Calculated properties

According to HSE06+D3(BJ), InSbSSe₂ [P3m1] has a computed bandgap of 0.84 eV.